* LuScCS in R3m: DFT (PBEsol) lowest optical phonon at the zone centre (negative if imaginary) 156.6 cm⁻¹